Within r²SCAN, crystalline Re on amorphous Al2O3 with 2 O/nm² between them (remark: a learned potential made the glass) is found to have a work function of the separated electrode of 5.091 eV and an unrelaxed W_sep of 1.331 J/m^2.
Co₃Ta/amorphous hafnium oxide was studied in r²SCAN (remark: a learned potential made the glass), where its work function of the separated electrode equals 4.22 eV and its unrelaxed W_sep equals 2.72 J/m^2.
Within r²SCAN, MoTc on amorphous HfO2 (remark: a learned potential made the glass) is found to have a work function of the separated electrode of 4.09 eV and an unrelaxed W_sep of 2.96 J/m^2.
Mn₃Co/amorphous hafnium oxide was studied in r²SCAN (remark: a learned potential made the glass), where its work function of the separated electrode equals 4.326 eV and its unrelaxed W_sep equals 2.766 J/m^2.
Within r²SCAN, crystalline MoTiC₂/amorphous zirconia, interfacial oxygen 2 nm⁻² (remark: a learned potential made the glass) is found to have a work function of the separated electrode of 4.800 eV and an unrelaxed W_sep of 3.535 J/m^2.
Within r²SCAN, crystalline VW on amorphous HfO2 with 2 O/nm² between them (remark: a learned potential made the glass) is found to have a work function of the separated electrode of 4.295 eV and an unrelaxed W_sep of 3.276 J/m^2.
Within r²SCAN, Ga3Co on amorphous ZrO2 (remark: a learned potential made the glass) is found to have a work function of the separated electrode of 4.250 eV and an unrelaxed W_sep of 0.833 J/m^2.
Ba₃Be/amorphous hafnium oxide was studied in r²SCAN (remark: a learned potential made the glass), where its work function of the separated electrode equals 2.33 eV.